Simulation summary

Calculations on ordered PbI0.75Br1.25 (space group P3m1) with r2SCAN+rVV10 yield an energy above hull (E_hull) of 28 meV atom⁻¹, a cohesive energy per atom of 2.92 eV atom⁻¹, a calculated density of 5.90 g/cm^3 and a ΔEf with SOC of -0.816 eV atom⁻¹.

With r2SCAN+rVV10, we obtain for K2PuSbS4 (space group P2/m) an energy above hull (E_hull) of 27 meV atom⁻¹, a cohesive energy per atom of 3.98 eV atom⁻¹, a calculated density of 4.52 g/cm^3 and a ΔEf with SOC of -1.381 eV atom⁻¹.

Calculations on CsPtCuH6 (space group P312) with r2SCAN yield an energy above hull (E_hull) of 58 meV atom⁻¹, a cohesive energy per atom of 2.90 eV atom⁻¹, a calculated density of 5.37 g/cm^3 and a ΔEf with SOC of -0.209 eV atom⁻¹.

Calculations on K3Sb2(NO3)2F7 (space group C2/m) with r2SCAN yield an energy above hull (E_hull) of 112 meV atom⁻¹, a cohesive energy per atom of 3.88 eV atom⁻¹, a calculated density of 3.42 g/cm^3 and a ΔEf with SOC of -1.856 eV atom⁻¹.

With r2SCAN+rVV10, we obtain for K2ZnBr4 (space group P21) an energy above hull (E_hull) of 0.0 meV atom⁻¹, a cohesive energy per atom of 2.95 eV atom⁻¹ and a calculated density of 3.43 g/cm^3.

Calculations on Na4Ra3P4 (space group Immm) with r2SCAN+rVV10 yield an energy above hull (E_hull) of 0.0 meV atom⁻¹, a cohesive energy per atom of 2.99 eV atom⁻¹, a calculated density of 4.98 g/cm^3 and a ΔEf with SOC of -0.829 eV atom⁻¹.

With r2SCAN+rVV10, we obtain for C11H13NO3 (space group P21) an energy above hull (E_hull) of 257 meV atom⁻¹, a cohesive energy per atom of 4.78 eV atom⁻¹ and a calculated density of 1.34 g/cm^3.

With r2SCAN, we obtain for Ag2BiScS4 (space group P2/m) an energy above hull (E_hull) of 39 meV atom⁻¹, a cohesive energy per atom of 3.82 eV atom⁻¹, a calculated density of 5.93 g/cm^3 and a ΔEf with SOC of -0.793 eV atom⁻¹.

Calculations on LiTlCaF6 (space group P42nm) with r2SCAN yield an energy above hull (E_hull) of 65 meV atom⁻¹, a cohesive energy per atom of 4.19 eV atom⁻¹, a calculated density of 4.80 g/cm^3 and a ΔEf with SOC of -2.955 eV atom⁻¹.

Calculations on Li2V2Se3S (space group P3m1) with r2SCAN yield an energy above hull (E_hull) of 59 meV atom⁻¹, a cohesive energy per atom of 4.04 eV atom⁻¹ and a calculated density of 4.67 g/cm^3.

With r2SCAN+rVV10, we obtain for NpOI (space group P4/nmm) an energy above hull (E_hull) of 0.0 meV atom⁻¹, a cohesive energy per atom of 5.77 eV atom⁻¹, a calculated density of 8.50 g/cm^3 and a ΔEf with SOC of -2.622 eV atom⁻¹.

With r2SCAN, we obtain for K3ScSb2O6 (space group P-3m1) an energy above hull (E_hull) of 0.0 meV atom⁻¹, a cohesive energy per atom of 4.54 eV atom⁻¹, a calculated density of 3.97 g/cm^3 and a ΔEf with SOC of -2.138 eV atom⁻¹.

With r2SCAN+rVV10, we obtain for C13H15FO2 (space group P-1) an energy above hull (E_hull) of 184 meV atom⁻¹, a cohesive energy per atom of 4.82 eV atom⁻¹ and a calculated density of 1.42 g/cm^3.

With r2SCAN, we obtain for K3CdZn2F9 (space group P-3m1) an energy above hull (E_hull) of 9 meV atom⁻¹, a cohesive energy per atom of 3.75 eV atom⁻¹ and a calculated density of 4.10 g/cm^3.

Calculations on Ba2CePaO6 (space group Fm-3m) with r2SCAN yield an energy above hull (E_hull) of 70 meV atom⁻¹, a cohesive energy per atom of 6.65 eV atom⁻¹, a calculated density of 6.79 g/cm^3 and a ΔEf with SOC of -3.518 eV atom⁻¹.

Calculations on PbYCuTe3 (space group Cmcm) with r2SCAN+rVV10 yield an energy above hull (E_hull) of 22 meV atom⁻¹, a cohesive energy per atom of 4.04 eV atom⁻¹, a calculated density of 7.15 g/cm^3 and a ΔEf with SOC of -0.819 eV atom⁻¹.

Calculations on NaPbBiO3 (space group P21/m) with r2SCAN+rVV10 yield an energy above hull (E_hull) of 48 meV atom⁻¹, a cohesive energy per atom of 3.95 eV atom⁻¹, a calculated density of 7.92 g/cm^3 and a ΔEf with SOC of -1.287 eV atom⁻¹.

With r2SCAN, we obtain for Na2HoSbS4 (space group P2/m) (remark: 4f levels left out) an energy above hull (E_hull) of 29 meV atom⁻¹, a calculated density of 4.24 g/cm^3 and a ΔEf with SOC of -1.445 eV atom⁻¹.

With r2SCAN+rVV10, we obtain for C4H3NO3 (space group P21/c) an energy above hull (E_hull) of 186 meV atom⁻¹, a cohesive energy per atom of 5.22 eV atom⁻¹ and a calculated density of 1.80 g/cm^3.

With r2SCAN, we obtain for CaTi2O5 (space group Cmcm) an energy above hull (E_hull) of 74 meV atom⁻¹, a cohesive energy per atom of 6.54 eV atom⁻¹ and a calculated density of 3.56 g/cm^3.

Calculations on BaCuSi2As3 (space group Pnma) with r2SCAN yield an energy above hull (E_hull) of 2 meV atom⁻¹, a cohesive energy per atom of 3.92 eV atom⁻¹ and a calculated density of 4.94 g/cm^3.

Calculations on CsBa(CO3)F (space group P-6m2) with r2SCAN yield an energy above hull (E_hull) of 6 meV atom⁻¹, a cohesive energy per atom of 5.40 eV atom⁻¹ and a calculated density of 4.18 g/cm^3.

With r2SCAN, we obtain for LaAg(SO4)2 (space group P-1) an energy above hull (E_hull) of 0.0 meV atom⁻¹, a cohesive energy per atom of 4.91 eV atom⁻¹ and a calculated density of 4.74 g/cm^3.

With r2SCAN+rVV10, we obtain for BaYGaS4 (space group P21/m) an energy above hull (E_hull) of 58 meV atom⁻¹, a cohesive energy per atom of 5.03 eV atom⁻¹ and a calculated density of 4.11 g/cm^3.